DFT results

triclinic C6H4F4Br2P2 (P-1), at 4.5 gigapascals; HSE06+D3; maximum distance from C to its first-shell neighbors: 1.341 Å; (V − V0)/V0: -23.02 %
orthorhombic LaCrC2 (Amm2), at 8 gigapascals; PBEsol; maximum distance from C to its first-shell neighbors: 1.437 Å; (V − V0)/V0: -5.082 %